DFT results

compound  functional  remark  n-type SBH [eV]  p-type SBH [eV]
ZnS(110) covered by V  r2SCAN with HSE06 band edges  this method failed a lab check: a barrier's change between two contacts on one III–V crystal; this method failed a lab check: a barrier's change between two nitrides or other such compounds on Si or Ge  0.89  2.47
RbHgF3(100) covered by CoSi2(111)  r2SCAN+rVV10 with HSE06 band edges  this method failed a lab check: a barrier's change between two metals on one substrate  -0.06  2.29